{"formula": "monoclinic Fe₂P₂O₇", "sg": "P2₁/c, No. 14", "xc": "r2SCAN+U", "b-axis hole effective mass [m₀]": 20}